Computed values

With MACE-MPA-0 (machine-learned potential), we obtain for Li4UO5 (space group I4/m, no. 87) a unit cell volume (Z = 2) of 206.9 Å³.
With GGA-PBEsol, we obtain for TmGaAl (space group P-6m2) a unit-cell volume (3 atoms) of 57.30 Å³.
With GGA-PBEsol, we obtain for Tl4Se5Te (space group I4/m, no. 87) a unit cell volume (20 atoms) of 536.3 Å³.
Calculations on HfGa2 (space group Cmcm, no. 63) with r2SCAN meta-GGA yield a unit-cell volume of 212.8 Å³, a number of formula units Z of 4 and a volume per atom of 17.73 Å³.
Calculations on Sc7Hf12ZrMo4N24 (space group C2) with r2SCAN meta-GGA yield a cell volume (Z = 2) of 1081 Å³.
Calculations on Ni3Cu3Sn2 (space group Pm) with r2SCAN meta-GGA yield a volume of the unit cell (Z = 1) of 105.4 Å³ and a volume per atom of 13.17 Å³.
With r2SCAN meta-GGA, we obtain for α-GaBr2 (space group Pnna) a unit cell volume of 781.4 Å³, a number of atoms in the cell of 24 and a volume per atom of 32.56 Å³.
With HSE06 hybrid DFT, we obtain for HfIrSi (space group Pnma, no. 62) a unit cell volume (Z = 4) of 187.7 Å³ and a volume per atom of 15.64 Å³.
Calculations on RbPd2I4 (space group Pmmm, no. 47) with r2SCAN+rVV10 yield a volume of the unit cell of 283.7 Å³ and a number of formula units Z of 1.
Calculations on CsCdGaCl6 (space group P312, no. 149) with MACE-MPA-0+D3(BJ) (machine-learned potential) yield a volume of the conventional unit cell of 289.5 Å³, a number of formula units Z of 1 and a volume per atom of 32.17 Å³.
Calculations on Sc2LaCu (space group P4mm, no. 99) with r2SCAN meta-GGA yield a cell volume V (4 atoms) of 97.04 Å³ and a volume per atom of 24.26 Å³.
Calculations on Mn2Fe (space group I4/mmm, no. 139) with r2SCAN meta-GGA yield a unit cell volume (6 atoms) of 81.24 Å³.
Calculations on Ga3P2As (space group Imm2) with MS0 yield a cell volume V of 254.0 Å³, a number of formula units Z of 2 and a volume per atom of 21.17 Å³.
Calculations on MnPtNi2 (space group Pmmm, no. 47) with GGA-PBEsol (remark: not the ground state) yield a unit-cell volume (4 atoms) of 48.43 Å³.
Calculations on gamma-H4NBr (space group P4/nmm, no. 129) with rVV10 yield a unit-cell volume of 133.0 Å³ and a number of formula units Z of 2.
With r2SCAN meta-GGA, we obtain for V3IrRh (space group Cmcm, no. 63) a cell volume (Z = 4) of 272.1 Å³.